Calculated properties

r2SCAN+rVV10 predicts that UWC<sub>2</sub> in Pnma has a unit cell volume (Z = 4) of 201.6 Å³. rVV10 predicts that C<sub>14</sub>H<sub>26</sub>NiO<sub>6</sub> in P-1 has a unit cell volume of 385.1 Å³ and a number of formula units Z of 1. HSE06 gives CoNb<sub>2</sub>O<sub>6</sub> in P4<sub>2</sub>/mnm a unit cell volume (18 atoms) of 204.9 Å³. r2SCAN gives Y2TeSe2 in Immm a unit cell volume (10 atoms) of 322.4 Å³ and a volume per atom of 32.24 Å³.